Simulation summary

formula  symmetry  theory  result
C8H10Cl3PTi  P-1  r2SCAN+rVV10  m_h* along [1−10] 1.7 m_0; m_h* at 3° from [110] 4.7 m_0; hole effective mass at 3° from the normal to the ab plane 28 m_0
Fr2PbF6 (francium lead fluoride)  P-3m1  DFT-r2SCAN  m_h* (ab plane) 19 m_0; hole effective mass along the c axis 8.8 m_0